Calculations on Ac2AgCd in Fm-3m with PBEsol yield an Allen–Dynes logarithmic average frequency of 6.0 meV, a λL (clean limit) of 58 nm, a ξ_clean of 169 nm, a relative width of the superconducting gap distribution on the Fermi surface of 76 % and a λep⟨(ħω)²⟩ of 40 meV². With PBEsol, we obtain for Ti2Cd in I4/mmm an Allen–Dynes logarithmic average frequency of 22.6 meV, a λL (clean limit) of 69 nm, a ξ_clean of 809 nm and a λep⟨(ħω)²⟩ of 260 meV². Calculations on LuPtSn in P-62m with PBEsol yield an Allen–Dynes logarithmic average frequency of 7.7 meV and a λep⟨(ħω)²⟩ of 32 meV². Calculations on NaCl-type tin arsenide with PBEsol yield an Allen–Dynes logarithmic average frequency of 13.8 meV, a λL (clean limit) of 27 nm, a ξ_clean of 1931 nm, a λep⟨(ħω)²⟩ of 104 meV² and a depairing current density Jd of the defect-free crystal of 7 MA/cm². With PBEsol, we obtain for Zr6BiSb in Pm-3 an Allen–Dynes logarithmic average frequency of 11.4 meV, a λL (clean limit) of 74 nm, a ξ_clean of 13 nm, a relative width of the superconducting gap distribution on the Fermi surface of 32 % and a λep⟨(ħω)²⟩ of 241 meV². With PBEsol, we obtain for In3Pb in R-3m an Allen–Dynes logarithmic average frequency of 4.4 meV, a λL (clean limit) of 34 nm, a ξ_clean of 161 nm, a relative width of the superconducting gap distribution on the Fermi surface of 27 % and a λep⟨(ħω)²⟩ of 50 meV². With PBEsol, we obtain for TiSiPo in P4/nmm an Allen–Dynes logarithmic average frequency of 20.5 meV and a λep⟨(ħω)²⟩ of 178 meV². With PBEsol, we obtain for Nb2ReOs in Fm-3m an Allen–Dynes logarithmic average frequency of 15.4 meV, a λL (clean limit) of 50 nm, a ξ_clean of 29 nm, a relative width of the superconducting gap distribution on the Fermi surface of 46 % and a λep⟨(ħω)²⟩ of 303 meV². With PBEsol, we obtain for CaPdN in P42/mmc an Allen–Dynes logarithmic average frequency of 24.7 meV and a λep⟨(ħω)²⟩ of 192 meV². Calculations on BaZn2 in P6/mmm with PBEsol yield an Allen–Dynes logarithmic average frequency of 6.6 meV, a λL (clean limit) of 53 nm, a ξ_clean of 386 nm, a relative width of the superconducting gap distribution on the Fermi surface of 36 % and a λep⟨(ħω)²⟩ of 52 meV². Calculations on ThPb3 in Pm-3m with r2SCAN yield an Allen–Dynes logarithmic average frequency of 6.1 meV, a clean-limit London penetration depth (r2SCAN) of 42 nm, a clean-limit coherence length (r2SCAN) of 128 nm, a relative spread of the superconducting gap Δk across the Fermi surface in r2SCAN of 17 % and a r2SCAN product λ⟨ω²⟩ of EPC constant and mean square phonon frequency of 51 meV². With PBEsol, we obtain for AlB2-type calcium diboride an Allen–Dynes logarithmic average frequency of 43.0 meV, a λL (clean limit) of 57 nm, a ξ_clean of 24 nm, a relative width of the superconducting gap distribution on the Fermi surface of 230 % and a λep⟨(ħω)²⟩ of 1839 meV². Calculations on NaPdTe in F-43m with r2SCAN yield an Allen–Dynes logarithmic average frequency of 9.4 meV, a clean-limit London penetration depth (r2SCAN) of 51 nm, a clean-limit coherence length (r2SCAN) of 440 nm, a relative spread of the superconducting gap Δk across the Fermi surface in r2SCAN of 21 % and a r2SCAN product λ⟨ω²⟩ of EPC constant and mean square phonon frequency of 64 meV². Calculations on LiCaAl2Si2 in P63/mmc with PBEsol yield an Allen–Dynes logarithmic average frequency of 17.9 meV, a λL (clean limit) of 87 nm, a ξ_clean of 2763 nm and a λep⟨(ħω)²⟩ of 212 meV². With PBEsol, we obtain for LiCePd6 in Fm-3m an Allen–Dynes logarithmic average frequency of 10.2 meV and a λep⟨(ħω)²⟩ of 37 meV². Calculations on YIrP in P63/mmc with PBEsol yield an Allen–Dynes logarithmic average frequency of 12.8 meV, a λL (clean limit) of 49 nm, a ξ_clean of 56 nm, a relative width of the superconducting gap distribution on the Fermi surface of 40 % and a λep⟨(ħω)²⟩ of 270 meV².